Calculated properties

r2SCAN meta-GGA gives AuNb5 [P4/mmm] a lowest optical phonon at the zone centre (negative if imaginary) of 58.78 cm⁻¹.
MACE-MPA-0 (machine-learned potential) predicts that LaBaNaI6 [P3] has a lowest optical phonon at the zone centre (negative if imaginary) of 45.18 cm⁻¹.